Computed values

Within GGA-PBEsol, Al2Rh [C2/m] is found to have a unit-cell volume (12 atoms) of 171.6 Å³. Cu3MgO6H6Cl2 [P-3m1] was studied in MS2, where its unit-cell volume equals 194.9 Å³ and its number of atoms in the cell equals 18.